Computed values

2H-SiC (space group P63mc) by DFT-r2SCAN => mh* (Fröhlich model) 1.1 m_0, Fröhlich effective mass for electrons 0.36 m_0